Simulation summary

Task: estimate the r²SCAN+rVV10 result for AuFrMgS2 in Cmme, orthorhombic.
Answer: E_hull 0.0 meV atom⁻¹, density ρ 6.21 g/cm3 and SOC-corrected formation energy -1.189 eV per atom